Computed values

CaZn2N2 [P-3m1], at 600 K | r2SCAN | frequency at 50% cumulative lattice thermal conductivity: 78 cm-1 | frequency at 90% cumulative lattice thermal conductivity: 224 cm-1
rhombohedral B2 Pt3 [R-3c, rhombohedral], (01-12) slab, outermost layer Pt, subsurface B | r2SCAN | isotropic surface stress f (tensile positive): 3.3 N/m
trigonal Nb4 O15 Sr5 [P-3c1, trigonal] | r2SCAN | rigidity modulus: 66.5 GPa | modulus of elasticity: 171 GPa | Poisson's ratio: 0.28 | D_calc: 5.45 g/cc | bulk modulus of elasticity: 130 GPa | AU: 0.39 [experiment: Nb4 O15 Sr5 (phase not stated): density 5.49 g/cm³ (from XRD lattice parameters)]
orthorhombic Au1 Li3 Se2 [Ibam, orthorhombic] | r2SCAN | EFG tensor eigenvalue Vzz for Se: 21.9 ×10²¹ V/m² | EFG asymmetry (Se): 0.01
ZB GaAs, Se_As–Cu_Ga center | HSE06 | binding energy of the complex for Fermi level at the valence band maximum (> 0 is attractive): 0.47 eV | binding energy of the complex for Fermi level in the middle of the gap (> 0 is attractive): 0.90 eV | binding energy of the complex for Fermi level at the conduction band minimum (> 0 is attractive): 0.90 eV | binding energy of the complex for neutral pair from neutral constituents (> 0 is attractive): 1.81 eV
Th2N2Se [P-3m1] | r2SCAN | max. principal κL (300 K, BTE, r2SCAN): 19.06 W/(m K)
Ca4HfSi4O14·5H2O [P1] | r²SCAN+rVV10 | bulk modulus B0: 77 GPa
triclinic Bi1 In5 Sb2 Sn1 Te1 [P1, triclinic] | HSE06 | calculated bandgap energy: 0.00 eV
tetragonal InGaSb2(100) [zincblende (110)]/orthorhombic Bi2SiO5(110) interface | r²SCAN+rVV10 with HSE06 band edges | valence-band edge of InGaSb2 above that of Bi2SiO5: 3.07 eV
monoclinic Mo2 O8 Rb1 Tm1 [C2/c, monoclinic] | r2SCAN | NN Mo–O separation: 1.75 Å | NN Tm–O separation: 2.24 Å | NN Rb–O separation: 2.77 Å
TlBSe3 [Cc] | r2SCAN | high-frequency dielectric constant ε∞: 7.19 | ionic dielectric constant: 13.8 | refraction index: 2.68 | linear birefringence: 0.329 | reflectivity below the band gap: 0.209 | electronic dipole polarizability: 20.2 Å³ per formula unit
BaSnGe [P63/mmc] | r2SCAN | Ba 5d projected DOS at the Fermi level (states/eV per Ba atom): 0.11 | Sn 5s projected DOS at the Fermi level (states/eV per Sn atom): 0.017 | Sn 5p projected DOS at the Fermi level (states/eV per Sn atom): 0.056 | Ge 4s projected DOS at the Fermi level (states/eV per Ge atom): 0.020 | Ge 4p projected DOS at the Fermi level (states/eV per Ge atom): 0.066